DFT results

- InNi$_4$Ca$_2$Si$_3$ in #115: r²SCAN CIELAB lightness 79, CIELAB a* -1, CIELAB yellow-blue coordinate b* 5, CIELAB chroma C* 6
- RhNiLa in #187: r²SCAN CIELAB lightness 81, CIELAB a* 0.00, CIELAB yellow-blue coordinate b* 0.00, CIELAB chroma C* 0.00
- NiCuSr$_2$N$_2$ in #47: r²SCAN CIELAB lightness 58, CIELAB a* -1, CIELAB yellow-blue coordinate b* 0.00, CIELAB chroma C* 1
- Mo$_2$Ta$_5$ in #2: r²SCAN CIELAB lightness 79, CIELAB a* 0.00, CIELAB yellow-blue coordinate b* 2, CIELAB chroma C* 2
- Rh$_6$SrSbAs$_3$ in #187: r²SCAN CIELAB lightness 78, CIELAB a* -4, CIELAB yellow-blue coordinate b* 4, CIELAB chroma C* 5
- SnPd$_7$Te$_2$ in #139: r²SCAN CIELAB lightness 78, CIELAB a* 5, CIELAB yellow-blue coordinate b* 10, CIELAB chroma C* 11
- Al$_3$CuPd$_{12}$ in #123: r²SCAN CIELAB lightness 83, CIELAB a* 0.00, CIELAB yellow-blue coordinate b* 3, CIELAB chroma C* 3
- Ca3Ir2Ga4 in C2/m: r²SCAN CIELAB lightness 74, CIELAB a* 1, CIELAB yellow-blue coordinate b* 0.00, CIELAB chroma C* 1
- Ag$_6$PtPd$_2$ in #12: r²SCAN CIELAB lightness 81, CIELAB a* 0.00, CIELAB yellow-blue coordinate b* 5, CIELAB chroma C* 5
- Ni3Cu in I4/mmm: r²SCAN CIELAB lightness 85, CIELAB a* 2, CIELAB yellow-blue coordinate b* 3, CIELAB chroma C* 4
- AlAuAg$_2$ in #139: r²SCAN CIELAB lightness 88, CIELAB a* 1, CIELAB yellow-blue coordinate b* -1, CIELAB chroma C* 2
- Ga$_5$AgRu$_4$ in #123: r²SCAN CIELAB lightness 72, CIELAB a* -1, CIELAB yellow-blue coordinate b* 6, CIELAB chroma C* 6
- Ag$_6$PdY$_2$ in #12: r²SCAN CIELAB lightness 77, CIELAB a* 2, CIELAB yellow-blue coordinate b* 4, CIELAB chroma C* 5
- Zn$_2$CuTa in #99: r²SCAN CIELAB lightness 74, CIELAB a* -2, CIELAB yellow-blue coordinate b* -3, CIELAB chroma C* 3
- Cs2TlF6 in Fm-3m: r²SCAN CIELAB lightness 61, CIELAB a* -36, CIELAB yellow-blue coordinate b* 4, CIELAB chroma C* 36
- Rh5Zn2SiB2 in P4/mbm: r²SCAN CIELAB lightness 75, CIELAB a* 2, CIELAB yellow-blue coordinate b* 2, CIELAB chroma C* 3
- Ir$_2$Ni$_2$V in #12: r²SCAN CIELAB lightness 86, CIELAB a* 0.00, CIELAB yellow-blue coordinate b* -3, CIELAB chroma C* 3
- Co$_3$Fe in #123: r²SCAN CIELAB lightness 83, CIELAB a* 0.00, CIELAB yellow-blue coordinate b* 4, CIELAB chroma C* 4
- SrAuAl4 in Cmcm: r²SCAN CIELAB lightness 82, CIELAB a* 2, CIELAB yellow-blue coordinate b* -1, CIELAB chroma C* 2
- Pt2Ag3Au4 in C2/m: r²SCAN CIELAB lightness 82, CIELAB a* 1, CIELAB yellow-blue coordinate b* 5, CIELAB chroma C* 5
- YCaSi$_4$ in #71: r²SCAN CIELAB lightness 83, CIELAB a* 2, CIELAB yellow-blue coordinate b* 10, CIELAB chroma C* 10
- Sr3In2Ge in Cmcm: r²SCAN CIELAB lightness 74, CIELAB a* -1, CIELAB yellow-blue coordinate b* 0.00, CIELAB chroma C* 1
- V2W2Mo3 in C2/m: r²SCAN CIELAB lightness 81, CIELAB a* 1, CIELAB yellow-blue coordinate b* 1, CIELAB chroma C* 2
- NiTa$_4$B in #124: r²SCAN CIELAB lightness 79, CIELAB a* 2, CIELAB yellow-blue coordinate b* 3, CIELAB chroma C* 4